We ran DFT-PBE on hexagonal perovskite CsMgCl₃ and found that its cell volume (10 atoms) is 299.7 Å³. We ran vdW-DF3-opt1 on BaPbTa₂O₆ (space group No. 123) and found that its cell volume (Z = 1) is 133.9 Å³. When PdCoNi₆ (space group No. 25) is calculated with DFT-PBEsol, the cell volume (Z = 1) is 87.96 Å³ and the volume per atom is 10.99 Å³. When Sc₃Zr₂N₄ (space group No. 12) is calculated with DFT-r2SCAN, the cell volume (18 atoms) is 235.1 Å³.